C13H15ClINO2 [P-1, No. 2] by r²SCAN+rVV10 → ΔH_f -0.2 eV/atom
Cu6Zn3As4S12 [R3, No. 146] by DFT (r2SCAN) → highest longitudinal piezoelectric constant e 0.13 C/m², maximum longitudinal piezoelectric strain coefficient 1.3 pC/N, largest piezoelectric shear constant d 2.0 pC/N, magnitude of the hydrostatic piezoelectric strain constant 1.2 pC/N, maximum g_33 over all directions 11.8 mV m/N, highest electromechanical coupling constant K² (thickness mode) 0.1 %
La3Ru2Si3 [C2/m, No. 12] by DFT (r2SCAN) → cell volume per atom 23 Å3/atom
Fm-3m K2Se(111) on R-3 In6WO12(0001) by r²SCAN+rVV10 with HSE06 band edges → hole barrier from K2Se into In6WO12 1.93 eV, electron barrier from In6WO12 into K2Se 1.17 eV